First-principles data

CsAlCl4 (caesium tetrachloroaluminate) (Pnma, No. 62) | r2SCAN+rVV10 | unit cell volume (Z = 4) 745.7 Å³
In1 Mg1 O4 Zn2 (I-42m, No. 121) | r2SCAN | unit cell volume (16 atoms) 209.6 Å³
S1 Se1 Zr1 (P3m1, No. 156) | PBE+D3(BJ) | unit cell volume (3 atoms) 68.83 Å³ | volume per atom 22.94 Å³
Mg2 Mo1 O4 (Fd-3m, No. 227) | r2SCAN | unit cell volume 618.8 Å³ | number of atoms in the cell 56
LiAlF4 (lithium aluminum tetrafluoride) (Pnc2, No. 30) | r2SCAN | unit cell volume 114.5 Å³ | number of formula units Z 2
NaY2AgSe4 (P2/m) | SevenNet-l3i5 (machine-learned potential) | unit cell volume 202.2 Å³ | number of atoms in the cell 8
ordered GaTe0.5Se0.5 (P-3m1, No. 164) | MACE-MPA-0+D3(BJ) (machine-learned potential) | unit cell volume (8 atoms) 216.2 Å³
Ce1 O4 Th1 (P4/mmm, No. 123) | r2SCAN | unit cell volume (Z = 1) 84.24 Å³
Al2 As3 In1 (P3m1, No. 156) | r2SCAN | unit cell volume (Z = 1) 147.8 Å³
BaSrFe2O6 (P4/mmm) | r2SCAN | unit cell volume 117.3 Å³ | number of formula units Z 1
As2 Bi3 Ca3 P1 Se3 (Cm, No. 8) | PBEsol | unit cell volume (24 atoms) 623.1 Å³ | volume per atom 25.96 Å³
Bi1 Ca1 Rh1 (Pnma, No. 62) | r2SCAN+rVV10 | unit cell volume 273.2 Å³ | number of formula units Z 4
Co1 Li2 O4 Rb2 (P-1, No. 2) | r2SCAN+U | unit cell volume 267.8 Å³ | number of atoms in the cell 18
BiPdTe (P213) | r2SCAN | unit cell volume 304.1 Å³ | number of atoms in the cell 12
MgCdBeS3 (P3m1) | PET-OMAD-S (machine-learned potential) | unit cell volume 121.7 Å³ | number of atoms in the cell 6
ScNi6C2Te2 (Pm) | PBEsol | unit cell volume 157.3 Å³ | number of formula units Z 1
MnO2 (manganese(IV) oxide) (R-3m, No. 166) | r2SCAN+U+rVV10 | unit cell volume (hexagonal axes, 18 atoms) 188.3 Å³
V2Te (P4/nmm) | HSE06+D3(BJ) | unit cell volume 98.40 Å³ | number of atoms in the cell 6 | volume per atom 16.40 Å³
Ti2Co2Al (P4/mbm) | r2SCAN | unit cell volume (Z = 2) 134.8 Å³
WTeO6 (P4mm) | LDA | unit cell volume (Z = 1) 107.5 Å³
Al1 As5 Ga4 (Imm2, No. 44) | r2SCAN | unit cell volume 455.6 Å³ | number of formula units Z 2 | volume per atom 22.78 Å³
Nb2Ni3Cu (P63/mmc) | r2SCAN | unit cell volume 155.8 Å³ | number of atoms in the cell 12 | volume per atom 12.98 Å³
Ge4 Ta3 Ti1 Zr4 (I-42m, No. 121) | AM05 | unit cell volume (24 atoms) 434.6 Å³
K2CdSnBi2 (P3m1) | PET-MAD-S 1.6 (machine-learned potential) | unit cell volume 241.8 Å³ | number of atoms in the cell 6 | volume per atom 40.31 Å³